Computed values

When HgCdSeS [R3m] is calculated with HSEsol, the unit cell volume (hexagonal axes) is 317.4 Å³ and the number of formula units Z is 3.
We ran r2SCAN+rVV10 on cubic perovskite LaAlO3 and found that its unit cell volume (Z = 1) is 53.81 Å³.
When BaPbBO3Br [P3, trigonal] is calculated with DFT (PBEsol), the unit cell volume (Z = 1) is 156.4 Å³.
We ran MACE-MPA-0 (machine-learned potential) on HfMoN2 [P-3m1, trigonal] and found that its unit cell volume (Z = 1) is 45.07 Å³ and its volume per atom is 11.27 Å³.